r2SCAN predicts that Ca<sub>2</sub>Cu<sub>4</sub>Si<sub>3</sub>P (P4mm) has a density of electronic states at ε<sub>F</sub> of 0.26 per eV per atom.